Simulation summary

compound, space group, method, non-SOC r2SCAN band gap [eV]
Cd4Be3Si3O12S, "P-43n, #218", r²SCAN, 3.57
RbPaN2, "R-3m, #166", r²SCAN, 2.01